DFT results

Within r2SCAN+rVV10, Ia-3 Tm2O3(110) on R-3c LaAlO3(11-20) is found to have a work per unit area to separate the interface into two free surfaces of 2.44 J/m², a shortest interatomic distance across the interface of 1.88 Å and a potential step due to the interface dipole of -0.84 eV.

manganese monogermanide (space group P6₃/mmc, No. 194) was studied in r2SCAN (remark: metallic, and in good metals electrons carry most of the heat), where its bulk-to-shear modulus ratio equals 2.22, its longitudinal wave velocity equals 4.79 km/s, its transverse wave speed cT equals 2.54 km/s, its vm equals 2.84 km/s, its Debye temperature θD equals 334 K and its minimal lattice thermal conductivity (k_min) equals 0.86 W/m·K.

the calcium nickel arsenide Ca₃Ni₂As₄ (space group C2/m, No. 12) was studied in r2SCAN, where its unscreened intraband plasma energy equals 2.71 eV, its smallest principal Drude plasma energy ħω_p equals 1.48 eV, its lowest plasmon frequency equals 15.10 eV, its solar absorptance at zero transmittance equals 56 %, its visible light transmittance of a 10 nm film equals 31 % and its hyperbolic bandwidth equals 0.23 eV.

Within r2SCAN, the (0001) surface of AgSe (space group R-3m) is found to have a surface formation energy of 0.10 J/m².

ScInGe (space group Cmcm) was studied in r2SCAN, where its DOS at the Fermi level equals 0.33 per eV per atom.

Within r2SCAN, SrHfPt intermetallic (space group P4/nmm, No. 129) is found to have an Im ε_inter at ħω = 3 eV of 5.8 and an Im ε_inter at ħω = 5 eV of 7.6.

Within r2SCAN, LuAsSe (space group Pnma) (remark: metallic, and in good metals electrons carry most of the heat) is found to have a bulk-to-shear modulus ratio of 1.52, a longitudinal wave velocity of 4.27 km/s, a transverse wave speed cT of 2.53 km/s, a vm of 2.80 km/s, a Debye temperature θD of 301 K and a minimal lattice thermal conductivity (k_min) of 0.68 W/m·K.

Within r2SCAN shifted to the HSE06 gap+SOC, Al(OH)₂At·2H₂O (space group C2/c, No. 15) is found to have a direct absorption onset at α = 1 μm⁻¹ of 3.90 eV, a calculated blueshift of the absorption onset from the bandgap of 0.06 eV, a direct absorption onset at α = 10 μm⁻¹ of 4.84 eV, a direct-transition absorption coefficient α(589 nm) of 0.00 per μm and an ideal solar cell efficiency η (thickness L = 0.5 μm, direct absorption) of 0.1 %.

Sr3Sb2 (space group P-3m1) was studied in r2SCAN+rVV10, where its closest Sr–Sb contact distance equals 3.29 Å.

Within r2SCAN+rVV10, C₁₀H₁₇N₃O₅S (space group P2₁, No. 4) is found to have a V/N of 8.6 Å3/atom.

Within r2SCAN, Bi substituting for Si in Ti3SiO8 (space group P2/m) (1 in 4) is found to have a substitutional energy of 6.13 eV.

Ba₆Bi₂AsN (space group P2₁/c, No. 14) was studied in r2SCAN+rVV10, where its V/N equals 38.9 Å3/atom.

RbTlSiS3 (space group C2/m) was studied in r2SCAN+SOC, where its r2SCAN Eg w/ SOC equals 2.64 eV.

the lanthanum silver zinc arsenide LaAgZnAs₂ (space group P3m1, No. 156) was studied in r2SCAN+rVV10, where its modulus of rigidity (G) equals 14 GPa and its modulus of elasticity in tension equals 39 GPa.

a GaS/MoSi₂N₄ heterobilayer was studied in r2SCAN+rVV10 with HSE06 band edges, where its conduction band discontinuity ΔEc (positive if higher in GaS) equals 0.0629 eV.

A neutral S vacancy in LiVS2 (space group P-3m1) (S-rich) was studied in r2SCAN, where its formation energy of the unrelaxed defect equals 3.35 eV.

Within r2SCAN+SOC, the manganese ruthenium arsenide MnRuAs (space group P-62m, No. 189) is found to have a magnetic anisotropy constant K of -0.71 MJ/m³, a magnetic anisotropy energy (MAE) of -0.20 meV per magnetic atom and a magnetic polarization J (spin only) of 1.08 T. When MnRuAs (P-62m) is measured, the saturation moment per atom is 1.3 μB (Fe2P type).

boron nitride (space group P-6m2, No. 187) was studied in r2SCAN+rVV10 and r2SCAN, where its max. longitudinal piezo coefficient e equals 0.35 C/m2, its largest longitudinal piezoelectric modulus d equals 0.5 pC/N, its largest piezoelectric shear constant d equals 1.0 pC/N, its hydrostatic d coefficient magnitude equals 0.0 pC/N, its effective g33 along the optimum direction equals 8.7 mV m/N and its highest thickness coupling coefficient k_t² equals 0.2 %.

LaAg₃Zn₂ intermetallic (space group P6₃/mmc, No. 194) was studied in PBEsol, where its density of states within about 0.4 eV of the Fermi energy equals 0.468 states/eV per atom.

Within r2SCAN, the calcium indium phosphide CaInP (space group P3m1, No. 156) (remark: without LO-TO splitting) is found to have a top zone-centre optical mode of 254 1/cm.

the copper ruthenium tantalum oxide CuRuTaO₆ (space group Pc, No. 7) was studied in r2SCAN, where its Neel temperature equals 206 K, its mean-field transition temperature TMF equals 316 K, its Curie–Weiss θ equals -129 K and its maximum magnon velocity v_max equals 26 km/s.

Ag2SiTe3 (space group Imm2) was studied in r2SCAN+rVV10, where its zz component of the Ag electric-field-gradient tensor in its principal axis system equals 2.17 ×10²¹ V/m², its electric field gradient asymmetry η at the silver nucleus equals 0.89, its zz component of the Si electric-field-gradient tensor in its principal axis system equals -2.78 ×10²¹ V/m² and its electric field gradient asymmetry η at the silicon nucleus equals 0.83.

the calcium cobalt fluoride Ca₂CoF₆ (space group P2₁/c, No. 14) was studied in r2SCAN+U and HSE06, where its highest polar longitudinal optical phonon frequency equals 513 1/cm.

Fm-3m Al(111) on I-42d AgGaTe2(110), fit 2 was studied in r2SCAN+rVV10, where its shortest interatomic distance across the interface equals 2.65 Å and its potential step due to the interface dipole equals -0.306 eV.

Within r2SCAN+rVV10 with HSE06 band edges, SrMg₂N₂(0001)/Sc₂O₂S(0001) is found to have a valence band discontinuity ΔEv (positive if higher in SrMg₂N₂) of 1.29 eV and a conduction band discontinuity ΔEc (positive if higher in SrMg₂N₂) of 0.99 eV.

Within HSE06, KIBr₂ (space group P6₃/mmc, No. 194) is found to have a V/N of 50.1 Å3/atom.

yttrium sulfide (space group Pnma, No. 62) was studied in r2SCAN, where its formation energy per atom equals -2.39 eV atom⁻¹. In experiments on Y2S3 (P21/m), the formation enthalpy is -1180 kJ/mol, or -2.446 eV/atom (298 K).

A N substitutional on Se in stannite copper zinc germanium selenide (in the growth that favours it most) was studied in r2SCAN with HSE06 band edges (remark: further charges may be stable), where its E_form (EF at midgap) equals 2.53 eV.

the lutetium scandium aluminum oxide Lu₂ScAlO₆ (space group C2/m, No. 12) was studied in CAM-B3LYP, where its calculated E_gap equals 8.75 eV.

Within HSE06+SOC, electrons in gold(I) fluoride (space group P2₁/m, No. 11) is found to have a Seebeck coefficient α for a doping density of 1e+18/cm³ at 300 K of -266 μV/K, a Seebeck coefficient α for a doping density of 1e+19/cm³ at 300 K of -395 μV/K, a Seebeck coefficient α for a doping density of 1e+20/cm³ at 300 K of -210 μV/K and a Seebeck coefficient α for a doping density of 1e+21/cm³ at 300 K of -70 μV/K.

Na2NiVS4 (space group P-1) was studied in HSE06, where its maximum magnitude of the atomic-sphere moment μ(Ni) equals 0.98 Bohr magnetons and its maximum magnitude of the atomic-sphere moment μ(V) equals 0.20 Bohr magnetons.

Within HSE06, Ag2NiNpO6 (space group R-3) is found to have a maximum magnitude of the atomic-sphere moment μ(Ni) of 1.62 Bohr magnetons, a maximum magnitude of the atomic-sphere moment μ(Np) of 0.34 Bohr magnetons, a maximum magnitude of the atomic-sphere moment μ(Ag) of 0.15 Bohr magnetons and a maximum magnitude of the atomic-sphere moment μ(O) of 0.14 Bohr magnetons.